formula, symmetry, case, theory, remark, result
Hf2SnSe6, P-3m1, +1.5% biaxial strain in the (0001) plane, r2SCAN+D3(BJ), without LO-TO splitting, highest optical phonon frequency at Γ 258 1/cm
Ca3AsN, Pm-3m, -, DFT (r2SCAN), -, 11 component of the elastic stiffness tensor in Voigt notation 153 GPa; 12 component of the elastic stiffness tensor in Voigt notation 23.3 GPa; 44 component of the elastic stiffness tensor in Voigt notation 52.4 GPa